DFT results

| Compound | Symmetry | Case | Functional | Mean isomer shift δ with respect to metallic ruthenium [mm/s] |
|---|---|---|---|---|
| MoRu3 | Pmm2, no. 25 | Mössbauer signal from 99Ru nuclei | r2SCAN | 0.04 |
| Sc2HfRu3Si3 | Amm2, no. 38 | Mössbauer signal from 99Ru nuclei | r2SCAN | -0.26 |
| Ti3CrRu4 | P4/mmm, no. 123 | Mössbauer signal from 99Ru nuclei | r2SCAN | 0.01 |
| Ta5Ru6Rh | Immm | 99Ru Mössbauer spectrum | r2SCAN | -0.05 |